With DFT (PBEsol), we obtain for B1 HfC a cell volume of 97.76 Å³ and a number of formula units Z of 4.

Calculations on La3ZnSi2 [Pnma] with DFT (r2SCAN) yield a conventional cell volume of 639.1 Å³ and a number of formula units Z of 4.

With DFT (LDA), we obtain for tetragonal BaMg₂In₂ [I4/mmm, #139] a cell volume of 279.4 Å³ and a number of formula units Z of 2.

Calculations on cubic Ba₃PtN [Pm3̄m, #221] with optB88-vdW yield a unit cell volume (5 atoms) of 157.8 Å³.

Calculations on trigonal W₂ZrTiN₄ [P3m1, #156] with vdW-DF3-opt2 yield a unit cell volume of 83.24 Å³ and a number of atoms in the cell of 8.

With hybrid DFT (HSE06), we obtain for orthorhombic Sc₃AsSeS [Imm2, #44] a conventional cell volume (Z = 2) of 232.0 Å³ and a volume per atom of 19.34 Å³.

With DFT (r2SCAN), we obtain for monoclinic MgAlInS₂Te₂ [C2, #5] a cell volume (Z = 2) of 408.4 Å³ and a volume per atom of 29.17 Å³.

Calculations on CuMnPO4 [Cmcm] with r2SCAN+U yield a volume of the conventional unit cell (28 atoms) of 304.1 Å³ and a volume per atom of 10.86 Å³.

Calculations on β-K2SO4-type Tl₂SeO₄ with rVV10 yield a volume of the conventional unit cell of 529.2 Å³, a number of atoms in the cell of 28 and a volume per atom of 18.90 Å³.

Calculations on orthorhombic InAlPAs [Pmm2, #25] with DFT (PBE) yield a volume of the conventional unit cell (4 atoms) of 99.43 Å³.

With PET-OMAD-S (machine-learned potential), we obtain for trigonal PdTe₂ [P3̄m1, #164] a volume of the conventional unit cell of 71.26 Å³, a number of atoms in the cell of 3 and a volume per atom of 23.75 Å³.

Calculations on cubic AgGa [Pm3̄m, #221] with r2SCAN+D3(BJ) yield a volume of the unit cell (2 atoms) of 33.80 Å³.